Calculated properties

At the HSE06+D3(BJ) level, S2Se4VZr2 in P3m1 (remark: another spin order may be lower) shows a magnetic moment of 1.00 μB per formula unit.
At the DFT (r2SCAN) level, Ir5MgV4 in P4/mmm shows a magnetic moment of 1.69 μB per formula unit.